Simulation summary

Ca$_{3}$AsCl$_{3}$ in Pm$\bar{3}$m was studied in r2SCAN+rVV10, where its specific heat c$_{v}$ at 298 K equals 0.549 J/(g K).
ordered Sr$_{0.5}$Ca$_{0.5}$TiN$_{2}$ in P4mm was studied in r2SCAN, where its specific heat c$_{v}$ at 298 K equals 0.546 J/(g K).
Within r2SCAN+rVV10, Na2AgSb in Cmcm is found to have a specific heat c$_{v}$ at 298 K of 0.351 J/(g K).
MoNa$_{3}$O$_{4}$Cl in P4/nmm was studied in r2SCAN, where its specific heat c$_{v}$ at 298 K equals 0.698 J/(g K).
Within r2SCAN, SnSrLi$_{2}$S$_{4}$ in I$\bar{4}$2m is found to have a specific heat c$_{v}$ at 298 K of 0.514 J/(g K).
Within r2SCAN, Zn2SnSiP4 in I-4 is found to have a specific heat c$_{v}$ at 298 K of 0.430 J/(g K).
TaLi$_{6}$KO$_{6}$ in R$\bar{3}$m was studied in r2SCAN, where its specific heat c$_{v}$ at 298 K equals 0.702 J/(g K).
Within r2SCAN, Ba6Mg11F34 in P-1 is found to have a specific heat c$_{v}$ at 298 K of 0.618 J/(g K).